Calculated properties

## GdFeO3 [Pnma]
PBEsol+U, on the crystal relaxed again in that, with a U of 3.5 eV on Fe results
remark: the highest of several in any direction
ω_LO(Γ): 604 cm^-1

## Ca2Ga2Ge [C2/m]
r2SCAN results
bare Drude plasma energy: 2.11 eV
minimum unscreened plasma energy over polarizations: 1.57 eV
lowest bulk plasmon energy: 13.15 eV
absorptance averaged over the solar spectrum in the opaque limit: 45 %
daylight transmission at 10 nm thickness: 19 %
width of the hyperbolic frequency range: 0.00 eV

## BaSr₂Fe₂O₆ [I4/mmm]
r2SCAN+U results
√⟨u_c²⟩ of O at 298 K: 0.098 Å
298 K rms displacement ⟨u_⊥c²⟩^(1/2) of oxygen atoms: 0.093 Å

## InMoO₄ [P3̄m1]
r2SCAN+U results
m_n* parallel to the (001) plane: 3.0 m₀
electron effective mass along the c axis: 10 m₀

## Au2Ag [Immm]
r2SCAN results
density of states within about 0.2 eV of the Fermi energy: 0.260 states/eV per atom
mean Fermi speed: 12.22 10⁵ m/s
VRH shear modulus G: 26.66 GPa
Young's modulus E in the Hill approximation: 75.09 GPa
Hill-averaged Poisson ratio: 0.408
longitudinal wave speed c_L in a polycrystal: 3.290 km s⁻¹

## AgAuZn₆ [R3̄]
r2SCAN results
CIE 1976 lightness: 86
redness (a*): -2
b* coordinate in CIELAB colour space: -2
chroma in the CIE L*a*b* colour space: 3

## YInTe₂ [R3̄m]
HSE06 results
calculated minimum direct band gap: 1.24 eV
calculated SOC-corrected band gap: 0.16 eV

## Pb₃TeO₆ [C2/m]
r2SCAN results
electron density-of-states effective mass: 0.59 m₀
density of states effective mass of holes m_dh: 2.35 m₀
average hole effective mass (r2SCAN): 1.60 m₀
minimum interband spacing to the next-higher band over near-edge electron states: 1.31 eV
electron effective mass in the lightest direction: 0.24 m₀
effective electron mass m_n* in the direction of largest mass: 1.19 m₀

## Rb₂PdICl₃ [Amm2]
r2SCAN+rVV10 shifted to the HSE06 gap results
static refractive index n(0): 1.82
high-frequency dielectric constant: 3.32
refractive index n (λ = 589 nm): 1.90
optical birefringence (λ → ∞): 0.290
optical birefringence at 589 nm: 0.373
direct-transition absorption onset at α = 1 × 10⁴ cm⁻¹: 2.94 eV

## Cd3BeS4 [Pmn21], (120) surface
r2SCAN results
surface energy: 0.46 J/m²

## ZrTiTa₄Mo₆ [C2/m]
HSE06 results
remark: without LO-TO splitting
maximum zone-center phonon frequency (no LO-TO splitting): 247 cm^-1

## C₁₆H₁₀F₄I₂N₆O₂ [P1̄]
r2SCAN+rVV10 shifted to the HSE06 gap results
index of refraction at 589 nm along a principal axis tilted 44° from a: 1.63
refractive index for 589 nm light polarised at an angle of 28° to the b-axis: 1.87
index of refraction at 589 nm along a principal axis tilted 47° from a: 2.08